First-principles data

Calculations on IrRu₅W₂ in #38 with DFT (r2SCAN) yield a mean Bader basin volume (W) of 12.9 Å³, a mean Bader basin volume (Ru) of 14.1 Å³ and a mean Bader basin volume (Ir) of 16.3 Å³. With r²SCAN+rVV10 shifted to the HSE06 gap, we obtain for CeCs₂S₄Sn in #10 a calculated onset above band gap of 0.17 eV, an onset of direct absorption at 10 per μm of 1.51 eV and an efficiency of an ideal solar cell 0.5 μm thick by direct absorption of 23.9 %. Calculations on ordered NbSe₀.₅S₁.₅ in #156 with r²SCAN+rVV10 yield a magnetisation of 0.16 T and a spin polarisation at Fermi level of -67 %. With SCAN+rVV10, we obtain for an isolated sheet of At₂Pb (bilayer, 0° twist, At over deeper-lying At) a binding energy of the two layers of 0.188 J/m². Calculations on Al₅NiRh₄ in #123 with DFT (r2SCAN) yield a field gradient Vzz (Ni) of 1.30 ×10²¹ V/m², a field gradient's asymmetry (Ni) of 0.00, a quadrupole coupling size (Ni) of 5.10 MHz and a highest NQR line (Ni) of 2.55 MHz. Calculations on FeMnO₂ in #123 with N12-SX yield a largest spin moment on one atom of 3.521 μB. With PBEsol+DMFT at 600 K with a fixed double counting, we obtain for Au₄V in #87 (double counting: fixed, bands: pbesol, kelvin: 600) a magnetic ions' share of the states at the poorer edge of the gap by DMFT, taken as 0 if there is no gap or a wide band sets it of 0.00 %. Calculations on an oxygen self-interstitial in LiScO₂ (lithium scandate) in #141 (under the most favorable growth conditions for the defect) with r²SCAN with HSE06 band edges yield a formation energy with Fermi level in mid gap of 2.50 eV. Calculations on FNbO₃V in #9 with r²SCAN+U yield a shear modulus of 62 GPa and a Young's modulus of 164 GPa. Calculations on Ir₂O₈RuV in #71 with hybrid DFT (HSE06) (remark: doubtful: the cells may be in different spin or electronic states, so their differences needn't come from the stated change) yield a density of states within about 0.4 eV of the Fermi level of 0.143 states/eV per atom. With r²SCAN+rVV10, we obtain for FSb₃Sr₅ in #140 a gap slope with pressure of -43.3 meV/GPa, a calculated gap slope with log volume of 1.61 eV, a calculated least direct gap slope with log volume of -1.34 eV and a hydrostatic bulk modulus of 37.1 GPa. With HSE06 with spin–orbit coupling, we obtain for holes in ordered CdSiAs₀.₅P₁.₅ in #5 a Seebeck coefficient at 600 K (doping 1e+18 per cm³) of 593 μV/K, a Seebeck coefficient at 600 K (doping 1e+19 per cm³) of 401 μV/K, a Seebeck coefficient at 600 K (doping 1e+20 per cm³) of 242 μV/K and a Seebeck coefficient at 600 K (doping 1e+21 per cm³) of 124 μV/K.